| formula | method | remark | VBO (bottom layer relative to the top layer) [eV] |
|---|---|---|---|
| ZrSSe on HfSe2 | r²SCAN+rVV10 with HSE06 band edges | this method failed a lab check: barrier for holes | 0.433 |
| WTeSe/PtS2 vdW heterojunction | r²SCAN+rVV10 with HSE06 band edges | this method failed a lab check: barrier for holes | -1.46 |
| SiH on MoTeS | r²SCAN+rVV10 with HSE06 band edges | this method failed a lab check: barrier for holes | -0.693 |
| WSTe on WSeS | r²SCAN+rVV10 with HSE06 band edges | this method failed a lab check: barrier for holes | -1.220 |